| Compound | Space group | Functional | Result |
|---|---|---|---|
| Sc$_{6}$N$_{5}$ | #12 | r2SCAN meta-GGA | cell volume (22 atoms) 276.1 Å³ |
| stannite Cu$_{2}$MnSnSe$_{4}$ | - | DFT (PBEsol) | cell volume V (16 atoms) 366.6 Å³ |
| CaMg$_{2}$Bi$_{2}$ | #164 | PET-OMAD-S (machine-learned potential) | volume of the conventional unit cell (5 atoms) 147.2 Å³ |
| Si$_{4}$CSn$_{3}$ | #6 | r2SCAN meta-GGA | unit cell volume 175.7 Å³; number of formula units Z 1 |
| MgCdSi | #6 | r2SCAN meta-GGA | cell volume V (72 atoms) 1500 Å³ |
| hexagonal Na3Sb | P63/mmc | PBEsol+D4 | cell volume 227.6 Å³; number of formula units Z 2 |
| TiMo2AlC2 | P63/mmc | MS1 | unit-cell volume 144.9 Å³; number of formula units Z 2; volume per atom 12.08 Å³ |
| IrCuAl$_{3}$ | #156 | DFT (PBEsol) | unit cell volume 75.98 Å³; number of atoms in the cell 5 |
| CsRbF$_{2}$ | #166 | RPBE | volume of the unit cell (hexagonal axes, 12 atoms) 339.9 Å³ |
| KSr$_{2}$BiF$_{8}$ | #139 | r2SCAN meta-GGA | volume of the conventional unit cell (Z = 2) 389.8 Å³ |
| Li$_{2}$MnF$_{4}$ | #74 | r2SCAN+U | cell volume (28 atoms) 306.9 Å³ |
| CaSb$_{2}$O$_{4}$ | #135 | r2SCAN meta-GGA | cell volume (Z = 4) 524.2 Å³; volume per atom 18.72 Å³ |